DFT results

With r2SCAN, we obtain for orthorhombic Sc₃BC₃ in Cmcm an optical absorption per unit volume of a small spherical particle in water between 400 and 700 nm of 12 μm²/μm³ and an optical absorption per unit volume of a small spherical particle in water between 700 and 1350 nm of 4.6 μm²/μm³.
With r2SCAN, we obtain for NiCu3 in Imm2 an optical absorption per unit volume of a small spherical particle in water between 400 and 700 nm of 18 μm²/μm³ and an optical absorption per unit volume of a small spherical particle in water between 700 and 1350 nm of 4.2 μm²/μm³.